r²SCAN+rVV10 with HSE06 band edges gives monolayer GaGeTe stacked on monolayer PtSeS (remark: this method failed a lab check: barrier for holes) a VBO (PtSeS − GaGeTe) of -1.258 eV.